We ran r²SCAN shifted to the HSE06 gap on Pa₂N₃F [C2/m] and found that its refractive index at 589 nm in a direction 8° from the a axis is 2.94, its real part of the refractive index for E ∥ b at 589 nm is 3.02 and its principal refractive index at 589 nm (axis nearly normal to the ab plane) is 3.02. When silver bismuth selenide (AgBiSe₂) [P3̄m1] is calculated with r²SCAN shifted to the HSE06 gap with spin–orbit coupling, the ordinary refractive index at 589 nm is 3.59 and the refractive index for 589 nm light polarised parallel to the c-axis is 4.60. When SrEuCu2Se2F2 [P4mm] is calculated with r²SCAN shifted to the HSE06 gap, the ordinary refractive index at 589 nm is 2.49 and the refractive index for 589 nm light polarised parallel to the c-axis is 2.31. When Ba₂AgCo₃F₁₂ [C2/m] is calculated with r²SCAN+U shifted to the HSE06 gap, the refractive index at 10° from [001] at a wavelength of 589 nm is 1.61, the real part of the refractive index for E ∥ b at 589 nm is 1.62 and the refractive index at 589 nm in a direction 42° from the a axis is 1.69. When Rb₂SrTa₂O₇ [I4/mmm] is calculated with r²SCAN shifted to the HSE06 gap, the ordinary refractive index at 589 nm is 1.97 and the refractive index for 589 nm light polarised parallel to the c-axis is 2.02. We ran r²SCAN+rVV10 shifted to the HSE06 gap on Sn₂Sb₂Te₅ [P3̄m1] and found that its ordinary refractive index at 589 nm is 3.69 and its refractive index for 589 nm light polarised parallel to the c-axis is 4.12. We ran r²SCAN+rVV10 shifted to the HSE06 gap on In₂Ta₃Cl₉ [C2/m] and found that its refractive index at 589 nm in a direction 46° from the a axis is 2.49, its real part of the refractive index for E ∥ b at 589 nm is 3.04 and its refractive index at 18° from [001] at a wavelength of 589 nm is 3.14. When Mn₃In₄Cl₁₀ [I4/mmm] is calculated with r²SCAN+U+rVV10 shifted to the HSE06 gap, the ordinary refractive index at 589 nm is 2.12 and the refractive index for 589 nm light polarised parallel to the c-axis is 2.14. When EuCuScSe₂S [Cmcm] is calculated with r²SCAN shifted to the HSE06 gap, the refractive index for 589 nm light polarised parallel to the a-axis is 2.75, the real part of the refractive index for E ∥ b at 589 nm is 2.94 and the refractive index for 589 nm light polarised parallel to the c-axis is 3.01. When ZnF₆ [P1̄] is calculated with r²SCAN+rVV10 shifted to the HSE06 gap, the refractive index at 589 nm for light polarized at 11° to b is 1.36, the refractive index at 589 nm in a direction 19° from the a axis is 1.39 and the refractive index at 30° from [001] at a wavelength of 589 nm is 2.05. When CaFe3Si4O12 [C2] is calculated with r²SCAN+U shifted to the HSE06 gap, the refractive index at 589 nm in a direction 18° from the a axis is 1.76, the real part of the refractive index for E ∥ b at 589 nm is 1.77 and the refractive index at 34° from [001] at a wavelength of 589 nm is 1.79. When PbRuF₅ [C2/c] is calculated with r²SCAN shifted to the HSE06 gap, the real part of the refractive index for E ∥ b at 589 nm is 1.71, the refractive index at 56° from [001] at a wavelength of 589 nm is 1.76 and the refractive index at 589 nm in a direction 30° from the a axis is 1.76.